First-principles data

r2SCAN+rVV10 shifted to the HSE06 gap predicts that Cs₃Se₆TbTm₂ in #12 has a refractive index at 589 nm normal to the ab plane of 2.36, a refractive index for 589 nm light polarised parallel to the b-axis of 2.45 and a refractive index n_a at 589 nm of 2.45.